Simulation summary

At the PBEsol level, CrCuAl intermetallic (space group P4/nmm, No. 129) shows a conventional cell volume of 73.06 Å³ and a number of formula units Z of 2.
According to r2SCAN+rVV10, Li4Ba2InSb3 (space group P-4m2) has a conventional cell volume of 264.3 Å³ and a number of formula units Z of 1.